Computed values

zinc-blende BP
functional: DFT-PBEsol
cell volume V: 92.50 Å³
number of atoms in the cell: 8

PbSi2CGe2 in Imm2
functional: DFT (LDA)
conventional cell volume: 231.9 Å³
number of formula units Z: 2

Ta3NbSi4C8 in I-4m2
functional: DFT-PBEsol
conventional cell volume: 391.7 Å³
number of formula units Z: 2

Cd2TeSe in P-4m2
functional: DFT-HSE06
unit cell volume (4 atoms): 128.1 Å³

SnZrHf₂Pb₄O₁₂ in Amm2
functional: DFT-r2SCAN
unit cell volume: 568.7 Å³
number of formula units Z: 2
volume per atom: 14.22 Å³

Ga₅Sb₄As in I-4m2
functional: DFT-PBE
unit cell volume: 575.1 Å³
number of formula units Z: 2
volume per atom: 28.76 Å³

LaPd₂Ge (lanthanum palladium germanide) in Pnma
functional: r2SCAN+rVV10
conventional cell volume (16 atoms): 313.6 Å³

CsCl-type HgCa
functional: CHGNet 0.3.0 (machine-learned potential)
cell volume V: 55.72 Å³
number of formula units Z: 1